Simulation summary

| Formula | Space group | Case | Method | Energy of hydrogen adsorption with the regularized-restored SCAN (r²SCAN) functional [eV] |
|---|---|---|---|---|
| Zr2Cu2Si3 | Cmcm | (112) surface, slab: large | r2SCAN | -0.507 |